{"formula": "lanthanum monosilicate", "sg": "C2/c", "case": "substitutional N impurity at the O site (NO), 8f (0.2, 0.44, 0.43)", "xc": "r2SCAN with HSE06 band edges", "(+/0) thermodynamic transition level above the valence band edge [eV]": 1.16, "(+/0) thermodynamic transition level below the conduction band edge [eV]": 4.41, "(0/−) thermodynamic transition level above the valence band edge [eV]": 2.18, "(0/−) thermodynamic transition level below the conduction band edge [eV]": 3.38}
{"formula": "antifluorite disodium selenide", "case": "Na vacancy (VNa)", "xc": "r2SCAN+rVV10 with HSE06 band edges", "remark": "further charges may be stable", "(0/−) thermodynamic transition level above the valence band edge [eV]": 1.14, "(0/−) thermodynamic transition level below the conduction band edge [eV]": 1.91}
{"formula": "CdIn4As4S", "sg": "R3m", "case": "S-on-As antisite defect (SAs), Wyckoff site 3a, x = 0, y = 0, z = 0.95", "xc": "hybrid DFT (HSE06)", "(+/0) thermodynamic transition level above the valence band edge [eV]": 0.47, "(+/0) thermodynamic transition level below the conduction band edge [eV]": 0.00}
{"formula": "BaZn(BO3)F", "sg": "P-6", "case": "K on Ba's site", "xc": "DD-RSH-CAM", "remark": "further charges may be stable", "(0/−) thermodynamic transition level above the valence band edge [eV]": 1.97, "(0/−) thermodynamic transition level below the conduction band edge [eV]": 5.78}
{"formula": "t-zirconium oxide", "case": "substitutional Li impurity at the Zr site (LiZr)", "xc": "hybrid DFT (HSE06)", "remark": "further charges may be stable", "(2+/−) thermodynamic transition level above the valence band edge [eV]": 1.27, "(2+/−) thermodynamic transition level below the conduction band edge [eV]": 4.46, "(−/3−) thermodynamic transition level above the valence band edge [eV]": 1.81, "(−/3−) thermodynamic transition level below the conduction band edge [eV]": 3.92}
{"formula": "Zn2GaPN4", "sg": "I-4", "case": "substitutional O impurity at the N site (ON)", "xc": "r2SCAN with HSE06 band edges", "remark": "further charges may be stable", "(+/−) thermodynamic transition level above the valence band edge [eV]": 3.80, "(+/−) thermodynamic transition level below the conduction band edge [eV]": 0.08}
{"formula": "β-trisilicon tetranitride", "case": "substitutional Pb impurity at the Si site (PbSi)", "xc": "DD-RSH-CAM", "(0/2−) thermodynamic transition level above the valence band edge [eV]": 4.09, "(0/2−) thermodynamic transition level below the conduction band edge [eV]": 2.83, "(2−/4−) thermodynamic transition level above the valence band edge [eV]": 6.62, "(2−/4−) thermodynamic transition level below the conduction band edge [eV]": 0.29}
{"formula": "AgHg2GaS4", "sg": "I-42m", "case": "Ag vacancy (VAg)", "xc": "r2SCAN with HSE06 band edges", "remark": "further charges may be stable", "(+/−) thermodynamic transition level above the valence band edge [eV]": 0.24, "(+/−) thermodynamic transition level below the conduction band edge [eV]": 0.95}
{"formula": "C", "sg": "Fd-3m", "case": "Li on C's site", "xc": "r2SCAN with HSE06 band edges", "(0/−) thermodynamic transition level above the valence band edge [eV]": 2.44, "(0/−) thermodynamic transition level below the conduction band edge [eV]": 2.86, "(−/2−) thermodynamic transition level above the valence band edge [eV]": 3.45, "(−/2−) thermodynamic transition level below the conduction band edge [eV]": 1.86}
{"formula": "Rb2Ag4S3", "sg": "C2/m", "case": "substitutional P impurity at the S site (PS), 4i site at (0.03, 0, 0.77)", "xc": "r2SCAN with HSE06 band edges", "(0/−) thermodynamic transition level above the valence band edge [eV]": 0.16, "(0/−) thermodynamic transition level below the conduction band edge [eV]": 0.78}
{"formula": "BaRh2Ge4S6", "sg": "Pbca", "case": "interstitial H (H_i)", "xc": "r2SCAN with HSE06 band edges", "remark": "further charges may be stable", "(+/−) thermodynamic transition level above the valence band edge [eV]": 1.40, "(+/−) thermodynamic transition level below the conduction band edge [eV]": 0.66}
{"formula": "HgGa4Sb4Te", "sg": "R3m", "case": "substitutional F impurity at the Te site (FTe)", "xc": "r2SCAN+rVV10 with HSE06 band edges", "(+/−) thermodynamic transition level above the valence band edge [eV]": 0.16, "(+/−) thermodynamic transition level below the conduction band edge [eV]": 0.41}